First-principles data

[GGA-PBE] Ge3HfTi2O9 (P4/mmm, No. 123): cell volume (15 atoms) = 186.8 Å³